Calculated properties

compound & functional & remark & result \\
\hline
interface between Al(111) and CrB-type VB(111) & r2SCAN+rVV10 & - & ideal work of separation 3.59 J m⁻²; work of adhesion (lesser of the work of separation and twice the metal surface energy) 2.06 J m⁻²; wetting angle θ 0 °; interfacial separation 1.71 Å \\
Au(001) on CaWO4(001) (scheelite structure) & r2SCAN+rVV10 & this method failed a lab check: a work of adhesion's change between two substrates & ideal work of separation 0.47 J m⁻²; work of adhesion (lesser of the work of separation and twice the metal surface energy) 0.47 J m⁻²; wetting angle θ 131 ° \\
monoclinic HgCdO2(100) with an orthorhombic InGaN2(110) [wurtzite (10-10)] overlayer & r2SCAN+rVV10 & - & ideal work of separation 1.35 J m⁻²; minimum interfacial distance 1.88 Å; interface dipole 0.711 eV \\
Fm-3m Pd(100) on Pm-3m Fe4N(100) & r2SCAN+rVV10 & - & ideal work of separation 5.70 J m⁻²; minimum interfacial distance 2.60 Å; CPD 1.06 eV \\